Calculated properties

When Nb$_9$O$_{25}$P [C2] is calculated with r²SCAN, the electron effective mass along b is 0.90 m₀, the m$_e$* at 17° from the (100) plane normal is 2.4 m₀ and the electron effective mass m$_e$* at 17° from c is 2.5 m₀.

We ran r²SCAN on DyMgPd [P-62m] and found that its unscreened free-carrier plasma energy ħω_p is 3.48 eV, its smallest principal value of unscreened ħω_p is 2.93 eV, its first (lowest) plasmon energy is 11.83 eV, its −ε′/ε″ (633 nm) is 0.55, its opaque-surface solar absorptance α$_{sol}$ is 35 % and its VLT (10 nm film) is 33 %.

We ran r²SCAN on YInTe$_2$ (yttrium indium telluride) [Amm2] and found that its minimum optical phonon frequency ω$_{min}$ at the Γ point (imaginary modes negative) is 35.24 cm⁻¹.

When TiCoCu [Cmcm] is calculated with r²SCAN, the main component V$_{zz}$ of the EFG tensor at Ti is 1.56 ×10²¹ V/m², the asymmetry parameter η of the Ti EFG tensor is 0.98, the Ti NQCC (absolute value) is 9.32 MHz, the highest nuclear quadrupole resonance frequency of titanium is 1.79 MHz, the main component V$_{zz}$ of the EFG tensor at Co is -3.88 ×10²¹ V/m² and the asymmetry parameter η of the Co EFG tensor is 0.85.

We ran a dielectric-dependent hybrid + SOC on the interface of LaAl$_{0.25}$Sc$_{0.75}$O$_3$ with PbTiO$_3$, strained to SrTiO$_3$ (001) (remark: this method failed a lab check: barrier for electrons) and found that its band offset CBM(PbTiO$_3$) − CBM(LaAl$_{0.25}$Sc$_{0.75}$O$_3$) is -2.888 eV.

We ran r2SCAN+rVV10 on K$_3$NbSe$_4$ (potassium niobium selenide) [Pnma] and found that its hole effective mass along b is 1.5 m₀, its hole effective mass along a is 1.8 m₀ and its m$_h$* along c is 3.6 m₀.

We ran r²SCAN on Ti$_4$Al$_3$ intermetallic [P6/mmm] and found that its G is 102 GPa and its Young's modulus (Y) is 241 GPa.

When YPd$_2$Pt$_3$ intermetallic [P6/mmm] is calculated with r²SCAN, the small-sphere absorption in water over the 400–700 nm range is 16 μm²/μm³ and the small-sphere absorption in water over the 700–1350 nm range is 4.1 μm²/μm³.

When La4NiB14 [P4/mnc] is calculated with r²SCAN, the average imaginary part of the interband relative permittivity (800–2500 nm) is 28.

We ran HLE16 on RbCuZnS$_2$ (rubidium copper zinc sulfide) [Cmme] and found that its electron effective mass is 0.45 m₀.

When Pb$_3$Sn$_2$SeTe$_4$ [R3m] is calculated with optB86b-vdW (remark: doubtful), the direction-averaged hole mass m$_h$ (harmonic mean) is 0.100 m₀.

When chalcopyrite CuBSe$_2$ is calculated with evGW0@PBEsol, the calculated minimum direct band gap is 2.122 eV and the median energy of optical transitions is 5.527 eV.

When CdBiSe$_2$I [C2/m] is calculated with r2SCAN + SOC (remark: The undoped crystal's own electrons and holes change the coefficient by 10 μV/K or more up to 10¹⁸ per cm³ at 900 K, and the second set's often at heavier doping and lower temperature too. Those values hang on the gap, and on giving electrons and holes the same relaxation time. r2SCAN usually makes a gap too narrow. HSE06 gives these bands a gap of 1.58 eV), the Seebeck coefficient α (undoped, direction of maximum σ, T = 600 K) is -699 uV/K, the Seebeck coefficient α (undoped, direction of maximum σ, T = 900 K) is -485 uV/K, the S (undoped, second-best conducting axis, 900 K) is 466 uV/K and the Seebeck coefficient S of the undoped material at 900 K along the principal axis of lowest conductivity is 314 uV/K.

When Ba$_2$AgBi$_3$ intermetallic [Pmm2] is calculated with r2SCAN+rVV10, the small-sphere absorption in water over the 400–700 nm range is 14 μm²/μm³ and the small-sphere absorption in water over the 700–1350 nm range is 5.8 μm²/μm³.

When InCr(BO3)2 [R-3] (at 300 K) is calculated with r2SCAN+U, the κ$_{lat}$ (a axis) is 22 W m-1 K-1, the κ$_{lat}$ (b axis) is 22 W m-1 K-1 and the κ$_L$,c is 19 W m-1 K-1.

We ran r2SCAN + SOC on holes in zinc-blende InSb [F-43m] (remark: The undoped crystal's own electrons and holes change the coefficient by 10 μV/K or more up to 10¹⁹ per cm³ at 300 K, up to 10¹⁹ at 600 K and up to 10¹⁹ at 900 K, and the second set's often at heavier doping and lower temperature too. Those values, of which some even have their sign reversed, hang on the gap, and on giving electrons and holes the same relaxation time. r2SCAN can close a real gap. HSE06 gives these bands a gap of 0.12 eV) and found that its Seebeck coefficient S at T = 900 K and doping concentration 1e+18 cm⁻³ is -66 uV/K, its Seebeck coefficient S at T = 900 K and doping concentration 1e+19 cm⁻³ is 74 uV/K, its Seebeck coefficient S at T = 900 K and doping concentration 1e+20 cm⁻³ is 178 uV/K and its Seebeck coefficient S at T = 900 K and doping concentration 1e+21 cm⁻³ is 80 uV/K.